| Crystal | Space group | Method | Result |
|---|---|---|---|
| YCoF₆ | C2 | r²SCAN+U | ΔE_hull 68 meV/atom; theoretical density 3.92 g cm⁻³ |
| C₁₀H₁₈Cu₃N₄O₁₆P₄ | P1̄ | r²SCAN+rVV10 | C24 -2.9 GPa; C25 7.8 GPa; C26 8.5 GPa; C34 0.6 GPa; C35 24.0 GPa; C36 4.8 GPa |
| Ca₂Pt₃ZnGe₄ | P4̄m2 | r2SCAN | avg. Bader vol. (Ca) 13.7 Å³; avg. Bader vol. (Pt) 25.1 Å³; avg. Bader vol. (Zn) 15.2 Å³; avg. Bader vol. (Ge) 17.6 Å³ |
| Sr₂MnNbO₆ | Pnma | r²SCAN+U | ΔE_hull 0.0 meV/atom; theoretical density 5.53 g cm⁻³ |
| Cu2VO3(PO4) | Cm | r2SCAN | effective mass of electrons at an angle of 21° to [101] 3.1 m₀; effective mass of electrons at an angle of 4° to [101̄] 24 m₀; m_e*[010] 28 m₀ |
| Na3BeH5 | I4/mcm | r²SCAN+rVV10 | theoretical density 1.43 g cm⁻³; E_compound − E_competing phases 6 meV/atom; crystal binding energy relative to isolated atoms 2.42 eV atom⁻¹ |
| HfMo₆P₄ | P6̄m2 | r2SCAN | B_0 242 GPa |
| RbLaO2 | R-3m | r2SCAN | theoretical density 5.38 g cm⁻³; E_compound − E_competing phases -102 meV/atom; crystal binding energy relative to isolated atoms 5.42 eV atom⁻¹ |